DFT results

| compound | symmetry | case | method | PBEsol-BTE average phonon linewidth normalized by frequency at 300 K [%] | κC/(κP + κC) at T = 300 K (PBEsol phonon BTE) [%] |
|---|---|---|---|---|---|
| monoclinic Mo3O12Y2 | C2/c | temperature: 300 | Boltzmann equation in PBEsol | 3.49 | 31.84 |